First-principles data

ordered TaNiGe0.5Si0.5 (space group Pmc21) was studied in MACE-MPA-0 (machine-learned potential), where its cell volume (12 atoms) equals 165.8 Å³.
Within r2SCAN meta-GGA, HgZn4S3Te2 (space group Cm) is found to have a cell volume of 480.3 Å³ and a number of formula units Z of 2.
Pb4Se3S (space group Pm-3m) was studied in PET-OMAD-S (machine-learned potential), where its cell volume equals 222.3 Å³, its number of formula units Z equals 1 and its volume per atom equals 27.78 Å³.
NiAgP (space group P-6m2) was studied in HSE06 hybrid DFT, where its cell volume (3 atoms) equals 44.09 Å³.
Within r2SCAN meta-GGA, Pb4Cs2O7 (space group P-3) is found to have a cell volume (Z = 1) of 275.2 Å³ and a volume per atom of 21.17 Å³.
Within HSE06 hybrid DFT, Lu2RaO4 (space group Cmcm) is found to have a cell volume of 436.0 Å³ and a number of formula units Z of 4.
Within r²SCAN+rVV10, kesterite-type ZnCu2GeS4 is found to have a cell volume (16 atoms) of 293.0 Å³ and a volume per atom of 18.31 Å³.
Within r2SCAN meta-GGA, Heusler AlTiCo2 (space group Fm-3m) is found to have a cell volume (Z = 4) of 196.8 Å³.